SOGGA predicts that tetragonal Ga2MgS4 (space group P-42m) has a Voigt–Reuss–Hill shear modulus of 22.49 GPa, an isotropic Young's modulus in the Voigt–Reuss–Hill (VRH) scheme of 58.37 GPa, an elastic modulus C11 of 73.14 GPa, an elastic modulus C12 of 55.51 GPa and an elastic modulus C13 of 31.34 GPa.
r2SCAN meta-GGA gives monoclinic CaO2H2 (space group C2/c) a per-axis rms displacement of Ca atoms from equilibrium at 0 K of 0.050 Å, a per-axis rms displacement of O atoms from equilibrium at 0 K of 0.066 Å and a per-axis rms displacement of H atoms from equilibrium at 0 K of 0.153 Å.